We ran r2SCAN+rVV10 on GdPoI (#59) and found that its volume is 40.1 Å³ per atom. We ran r2SCAN+rVV10 on SnTlCsSe3 (#12) and found that its volume is 35.1 Å³ per atom.